First-principles data

* Ba2HfO4 in Pbam, electrons: r²SCAN with spin–orbit coupling maximum S²σ/τ at 300 K 3.9 ×10¹⁰ W/(m K² s), maximum S²σ/τ at 600 K 11 ×10¹⁰ W/(m K² s), maximum S²σ/τ at 900 K 20 ×10¹⁰ W/(m K² s)
* trisilver phosphate in C2/c, monoclinic, (10-1) surface plane, terminated by half a layer of Ag over O: r2SCAN meta-GGA half the trace of the surface stress tensor (tensile positive) 0.1 N/m
* V2ReS3Se3 in Cm, monoclinic: rVV10 E$_{form}$ -0.73 eV/atom
* Mg3In3Sn2 in Pmmm: r2SCAN meta-GGA ω$_{p}$ 7.81 eV, v$_{F}$,rms 11.9 ×10⁵ m/s, ρλ 10.2 ×10⁻¹⁶ Ω m², min. plasma freq. 6.85 eV, Drude plasma energy (maximum over directions) 8.25 eV, ρ × λ (best axis) 9.39 ×10⁻¹⁶ Ω m²